tetragonal O8 Sc1 Si2 Ta1 (I4̄m2), evaluated at temperature T = 600 K by r2SCAN -> phonon thermal conductivity 7.5 W/m-K, lattice thermal conductivity κ_l in the absence of isotopic disorder 7.5 W/m-K, lattice contribution to the thermal conductivity with 100 nm grains 5.6 W/m-K, thermal diffusivity of the lattice 2.1 mm²/s, isochoric heat capacity Cv 3.49 MJ/(m³ K), heat-capacity-weighted relative anharmonic linewidth (% of phonon frequency) 2.2
TlCu2OsCl8 (P-1) by r2SCAN+U+rVV10 -> thallium 6s occupation number per atom 2.0, E_F-referenced center of mass of the occupied Tl 6s partial DOS -4.05 eV, thallium 6p occupation number per atom 0.7, copper 3d occupation number per atom 9.7, E_F-referenced center of mass of the occupied Cu 3d partial DOS -2.56 eV, osmium 5d occupation number per atom 6.0
orthorhombic Ag2 Bi1 O3 (Pnn2), bromine on the oxygen site (site 1 of 3), 1 out of 12 by OFR2 (remark: doubtful: it includes the strain energy of another functional's geometry) -> substitution energy E_sub 0.32 eV
57R-silicon carbide(011̄2) surface, terminated by SiC (out of Si₄C₄) over half a plane of Si₄C₄, Si₃C₃ (out of Si₄C₄), Si₂C₂ (out of Si₃C₃) and Si₄C₄, from the bulk band edges by HSE06 -> conduction band minimum below the vacuum level 3.37 eV; vs experimental value: SiC (phase not stated): surface electron affinity 4 eV
Hf3Zr2C3N2 (P1), neutral Hf vacancy (site 3 of 3), 30-atom cell, from the pure elements by PET-OMat-S (machine-learned potential) -> formation energy E_f 7.68 eV
tetragonal Mn3 O10 Sr4 (I4/mmm) by r2SCAN + SOC -> magnetocrystalline anisotropy K 0.028 MJ/m³
tetragonal As2 Ba4 O1 (I4mm) by r2SCAN and r2SCAN+rVV10 (remark: signs depend on the cell's orientation) -> electronic contribution to the Pockels coefficient r51 1.30 pm/V, electronic contribution to the Pockels coefficient r33 -2.24 pm/V, electronic contribution to the Pockels coefficient r13 1.25 pm/V
rhombohedral ordered Sn₀.₂Ge₀.₁Si₀.₇ (R3m) by r2SCAN (remark: doubtful: the gap is so narrow that the bands may be inverted) -> hole eff. mass (directional harmonic avg.) 0.169 m₀